First-principles data

Task: estimate the r2SCAN+rVV10 result for tetragonal ZrAl$_{3}$ (101) on an orthorhombic Zn$_{2}$SnO$_{4}$ (010) [spinel (110)] substrate.
Answer: shortest interfacial contact distance 1.79 Å and interface dipole barrier 0.564 eV

Task: estimate the r2SCAN+rVV10 result for trigonal Sb$_{2}$Te (0001) on a tetragonal Bi$_{2}$O$_{2}$Se (103) substrate.
Answer: shortest interfacial contact distance 3.15 Å

Task: estimate the r2SCAN+rVV10 result for monoclinic MoTe$_{2}$ (001) on a rhombohedral Y$_{6}$WO$_{12}$ (11$\bar{2}$0) substrate.
Answer: shortest interfacial contact distance 3.15 Å and interface dipole barrier 0.52 eV

Task: estimate the r2SCAN+rVV10 result for cubic ZrW$_{2}$ (111) on a monoclinic MnPS$_{3}$ (001) substrate.
Answer: shortest interfacial contact distance 2.35 Å and interface dipole barrier -1.36 eV

Q: What does r2SCAN+rVV10 give for hexagonal Dy (10$\bar{1}$1) on a cubic CaO (100) substrate?
A: The shortest interfacial contact distance is 2.35 Å and the interface dipole barrier is 2.85 eV.

Task: estimate the r2SCAN+rVV10 result for cubic SiC$_{2}$N$_{4}$ (100) on a tetragonal Ba$_{2}$SnO$_{4}$ (001) substrate.
Answer: shortest interfacial contact distance 1.31 Å

Q: What does r2SCAN+rVV10 give for tetragonal Mn$_{2}$Au (001) on a cubic TbNiSb (100) substrate?
A: The shortest interfacial contact distance is 2.64 Å and the interface dipole barrier is 1.03 eV.

Q: What does r2SCAN+rVV10 give for tetragonal Ba$_{2}$SnO$_{4}$ (001) on a SiO$_{2}$ (100) (P4$_{1}$2$_{1}$2) substrate?
A: The shortest interfacial contact distance is 1.59 Å.

Q: What does r2SCAN+rVV10 give for I41md NbP(001) on P4/mmm FePd(001), fit 2?
A: The shortest interfacial contact distance is 2.35 Å.

Q: What does r2SCAN+rVV10 give for Fm-3m HfC(100) on P63/mmc WSe2(0001)?
A: The shortest interfacial contact distance is 3.08 Å and the interface dipole barrier is 0.10 eV.

Q: What does r2SCAN+rVV10 give for hexagonal MoP (10$\bar{1}$1) on an orthorhombic Zn$_{2}$SnO$_{4}$ (100) [spinel (110)] substrate?
A: The shortest interfacial contact distance is 2.03 Å and the interface dipole barrier is -0.54 eV.

Task: estimate the r2SCAN+rVV10 result for rhombohedral Ti$_{2}$O$_{3}$ (11$\bar{2}$0) on a tetragonal NbAs (001) substrate.
Answer: shortest interfacial contact distance 2.14 Å

Task: estimate the r2SCAN+rVV10 result for I4/mmm In(101) on P63/mmc WSe2(0001).
Answer: shortest interfacial contact distance 3.45 Å and interface dipole barrier 0.00 eV

Task: estimate the r2SCAN+rVV10 result for Fm-3m Au(110) on I-42d AgInS2(110).
Answer: shortest interfacial contact distance 2.38 Å and interface dipole barrier -0.381 eV

Task: estimate the r2SCAN+rVV10 result for cubic ThGe (100) on a cubic ZnTe (100) substrate.
Answer: shortest interfacial contact distance 2.79 Å and interface dipole barrier -0.832 eV

Task: estimate the r2SCAN+rVV10 result for cubic Mo (110) on an orthorhombic NdRhO$_{3}$ (100) substrate.
Answer: shortest interfacial contact distance 2.02 Å and interface dipole barrier 0.441 eV

Q: What does r2SCAN+rVV10 give for tetragonal NbAs (001) on a tetragonal FePt (001) substrate?
A: The shortest interfacial contact distance is 2.52 Å.

Q: What does r2SCAN+rVV10 give for P63/mmc ZrNi3(10-10) on Ibam SiS2(110)?
A: The shortest interfacial contact distance is 2.07 Å and the interface dipole barrier is -0.35 eV.

Task: estimate the r2SCAN+rVV10 result for cubic TiN (100) on a tetragonal Sr$_{3}$Ti$_{2}$O$_{7}$ (001) substrate.
Answer: shortest interfacial contact distance 1.95 Å and interface dipole barrier 1.37 eV

Q: What does r2SCAN+rVV10 give for P63/mmc Co(0001) on F-43m BAs(111)B?
A: The shortest interfacial contact distance is 1.96 Å and the interface dipole barrier is 0.206 eV.

Q: What does r2SCAN+rVV10 give for cubic YSe (100) on a cubic AlSb (100) substrate?
A: The shortest interfacial contact distance is 2.94 Å and the interface dipole barrier is -1.86 eV.

Task: estimate the r2SCAN+rVV10 result for tetragonal NbGa$_{3}$ (001) on an orthorhombic Zn$_{2}$SnO$_{4}$ (001) [spinel (100)] substrate.
Answer: shortest interfacial contact distance 1.92 Å and interface dipole barrier 0.00 eV

Task: estimate the r2SCAN+rVV10 result for tetragonal MnAl (001) on a cubic VN (100) substrate, lattice match 2.
Answer: shortest interfacial contact distance 1.91 Å

Q: What does r2SCAN+rVV10 give for cubic Ir (100) on a cubic MnSe (100) substrate?
A: The shortest interfacial contact distance is 2.65 Å and the interface dipole barrier is 2.01 eV.

Q: What does r2SCAN+rVV10 give for cubic HfN (100) on a monoclinic TaON (11$\bar{1}$) substrate?
A: The shortest interfacial contact distance is 2.06 Å and the interface dipole barrier is -2.15 eV.

Task: estimate the r2SCAN+rVV10 result for tetragonal NbP (001) on a cubic MgAg (100) substrate.
Answer: shortest interfacial contact distance 2.84 Å

Task: estimate the r2SCAN+rVV10 result for cubic NbN (100) on an orthorhombic PbCl$_{2}$ (001) substrate, lattice match 3.
Answer: shortest interfacial contact distance 2.60 Å and interface dipole barrier -0.648 eV

Task: estimate the r2SCAN+rVV10 result for Pm-3m YPt3(100) on C2/m Al2O3(100).
Answer: shortest interfacial contact distance 2.43 Å and interface dipole barrier 1.48 eV

Q: What does r2SCAN+rVV10 give for cubic Co$_{2}$MnAl (100) on a cubic KZnF$_{3}$ (100) substrate?
A: The shortest interfacial contact distance is 2.07 Å and the interface dipole barrier is -0.565 eV.

Q: What does r2SCAN+rVV10 give for Cmcm Pd3Te2(010) on C2/c Y2MoO6(100)?
A: The shortest interfacial contact distance is 2.25 Å and the interface dipole barrier is 0.18 eV.

Task: estimate the r2SCAN+rVV10 result for hexagonal Hf$_{2}$S (10$\bar{1}$0) on a cubic TlBr (110) substrate.
Answer: shortest interfacial contact distance 2.65 Å and interface dipole barrier 0.467 eV

Task: estimate the r2SCAN+rVV10 result for cubic Au (110) on a tetragonal Bi$_{2}$MgO$_{6}$ (110) substrate.
Answer: shortest interfacial contact distance 2.12 Å and interface dipole barrier -1.81 eV